Within MS-B86bl, substitutional Ir on the Cr site in TiCr2 (Fd-3m) (1 of 16 replaced) is found to have a density of states within about 0.4 eV of the Fermi level of 0.666 states/eV per atom.

epsilon-W2C was studied in N12, where its density of states within about 0.4 eV of the Fermi level equals 0.553 states/eV per atom.

Ni4InSb (Cmcm) was studied in v2-sregTM, where its density of states within about 0.4 eV of the Fermi level equals 0.661 states/eV per atom.

Within vdW-DF2, KRhAu3C6N6 (P312) is found to have a density of states within about 0.4 eV of the Fermi level of 0.170 states/eV per atom, a spin polarisation near the Fermi level of 94.47 % and a largest spin moment on one atom of 0.754 μB.

Within r2SCAN+rVV10, a neutral N-site vacancy (site 4 of 6) in Zr2Ti3NbN6 (Pmm2) (48-atom supercell) is found to have a density of states within about 0.4 eV of the Fermi level of 0.389 states/eV per atom.

Within DFT-HSE06, RuCo2IrRh2Al6 (Pmm2) (Pmm2 configuration, 33% heteroatomic pairs) is found to have a density of states within about 0.4 eV of the Fermi level of 0.138 states/eV per atom.

A neutral Au antisite on the Sn site (next to 2 Sn) in Sr3AuSn3 (P-1) (28-atom supercell) was studied in r2SCAN-L, where its density of states within about 0.4 eV of the Fermi level equals 0.410 states/eV per atom.

Substitutional Fe on the Co site (site 1 of 5) in RhCo4 (P-6m2) (Fe doping level: 12.5%) was studied in r2SCAN-L, where its density of states within about 0.4 eV of the Fermi level equals 1.052 states/eV per atom, its spin polarisation near the Fermi level equals -46.68 %, its net spin moment of the cell equals 15.62 μB and its largest spin moment on one atom equals 2.610 μB.

Within DFT-PBEsol, Y3PTe2 (P-3m1) is found to have a density of states within about 0.4 eV of the Fermi level of 0.463 states/eV per atom.

Within WC, Ta8Nb3 (C2/m) (under 4.5 GPa) is found to have a density of states within about 0.4 eV of the Fermi level of 1.335 states/eV per atom.

Within DFT-PBEsol, Nb2GaSn3 (Fdd2) (in the unit cell of Nb2Sn3Pb) is found to have a density of states within about 0.4 eV of the Fermi level of 0.549 states/eV per atom.

Within DFT-r2SCAN, substitutional Co on the Pt site in Y2PtSi3 (P6/mmm) (1 of 4 replaced) is found to have a density of states within about 0.4 eV of the Fermi level of 0.338 states/eV per atom.

Within SOGGA, substitutional Co on the Pt site (site 3 of 4) in WPt9In2 (P4/mmm) (1 of 18 replaced) is found to have a density of states within about 0.4 eV of the Fermi level of 0.605 states/eV per atom, a spin polarisation near the Fermi level of -17.10 % and a largest spin moment on one atom of 1.390 μB.

Within DFT-HSE06, substitutional Ir on the Ru site in V2MoRu (P4/mmm) (1 of 8 replaced) is found to have a density of states within about 0.4 eV of the Fermi level of 0.444 states/eV per atom.

Within optB88-vdW, Ta3TiC2 (P-3m1) is found to have a density of states within about 0.4 eV of the Fermi level of 0.588 states/eV per atom.

Within DFT (LDA), Zn5SnSe4Te2 (Pmm2) is found to have a density of states within about 0.4 eV of the Fermi level of 0.308 states/eV per atom.